Q: What does DFT-r2SCAN give for InMnVO6 (#102) (remark: another spin order may be lower)?
A: The total magnetic moment is 3.00 μB per formula unit.

Task: estimate the DFT-r2SCAN result for Cs4Ge5Si4 (I4mm).
Answer: total magnetic moment 0.00 μB per formula unit

Task: estimate the r2SCAN+U result for CaTiMo(PO4)3 (#161).
Answer: total magnetic moment 0.00 μB per formula unit

Q: What does DFT-PBEsol give for Mg6CoNiAu4 (#139) (remark: doubtful: it relaxed to a cell whose proportions differ from the given one's by over 8%; another spin order may be lower)?
A: The total magnetic moment is 0.58 μB per formula unit.

Task: estimate the DFT-r2SCAN result for Mg2InO2(BO3) (Cmc21).
Answer: total magnetic moment 0.00 μB per formula unit

Task: estimate the DFT-PBE result for Li2VO2 (C2/m).
Answer: total magnetic moment 0.00 μB per formula unit

Q: What does DFT-r2SCAN give for CoSi (P21/c)?
A: The total magnetic moment is 0.00 μB per formula unit.

Q: What does r2SCAN+U give for TlVF3 (P63mc)?
A: The total magnetic moment is 0.00 μB per formula unit.

Q: What does DFT-r2SCAN give for CaIr2O6 (P-31m) (remark: the magnetic order is undecided)?
A: The total magnetic moment is 0.00 μB per formula unit.

Task: estimate the DFT-r2SCAN result for NiFe (#166).
Answer: total magnetic moment 3.50 μB per formula unit

Task: estimate the DFT-r2SCAN result for Nb5Pd4P4 (#87).
Answer: total magnetic moment 0.00 μB per formula unit

Q: What does r2SCAN+rVV10 give for AuGaTiS4 (#186) (remark: the magnetic order is undecided)?
A: The total magnetic moment is 0.00 μB per formula unit.

Q: What does DFT-r2SCAN give for La4RuSn (#15)?
A: The total magnetic moment is 0.61 μB per formula unit.

Task: estimate the DFT-PBEsol result for RhCu (#187) (remark: doubtful: differences from other cells or methods may come from unequal k-meshes, smearings or other settings).
Answer: total magnetic moment 0.00 μB per formula unit

Q: What does DFT-HSE06 give for MnB2 (P6/mmm)?
A: The total magnetic moment is 0.00 μB per formula unit.

Q: What does DFT-r2SCAN give for LiFeSn2O6 (#146) (remark: not the ground state)?
A: The total magnetic moment is 5.0 μB per formula unit.

Task: estimate the DFT-r2SCAN result for SrAgGeNbO6 (R3).
Answer: total magnetic moment 0.00 μB per formula unit

Q: What does DFT-r2SCAN give for SrIr2 (P63/mmc)?
A: The total magnetic moment is 0.00 μB per formula unit.

Q: What does DFT-r2SCAN give for K2AuAlAs2 (#84)?
A: The total magnetic moment is 0.00 μB per formula unit.

Q: What does r2SCAN+rVV10 give for beta-In2Se3 (R-3m)?
A: The total magnetic moment is 0.00 μB per formula unit.

Q: What does DFT-r2SCAN give for Hf6Al7 (#166)?
A: The total magnetic moment is 0.00 μB per formula unit.

Q: What does DFT-r2SCAN give for TlAgAl2Si2O8 (R3)?
A: The total magnetic moment is 0.00 μB per formula unit.

Task: estimate the B3LYP result for Sn12Ge11TeO48 (P-1).
Answer: total magnetic moment 0.00 μB per formula unit

Task: estimate the DFT-PBE result for BaYSc2O5 (#123).
Answer: total magnetic moment 0.00 μB per formula unit